Q: What does r2SCAN give for O1 P2 Zr6 [#12]?
A: The electrical resistivity of a square nanowire 8 nm wide at 300 K (r2SCAN, with any SOC correction) is 64.0 micro-ohm cm, the Drude relaxation time at 300 K (r2SCAN, with any spin-orbit correction) is 10.2 fs, the Ziman resistivity ρe-ph at T = 77 K (r²SCAN plus SOC correction, if any) is 8.19 micro-ohm cm, the plasma frequency (r2SCAN, with any SOC correction) is 2.82 eV, the temperature coefficient of the phonon-limited resistivity at 300 K (r2SCAN, with any spin-orbit correction) is 0.376 % per K and the ratio of worst-direction to best-direction resistivity in r2SCAN, after any SOC correction is 2.54.

Task: estimate the r2SCAN + SOC result for electron carriers in Ag1 K2 P1 [#63].
Answer: Seebeck coefficient (1e+18 cm⁻³ doping, 300 K) -404 uV/K, Seebeck coefficient (1e+19 cm⁻³ doping, 300 K) -214 uV/K, Seebeck coefficient (1e+20 cm⁻³ doping, 300 K) -71 uV/K and Seebeck coefficient (1e+21 cm⁻³ doping, 300 K) -31 uV/K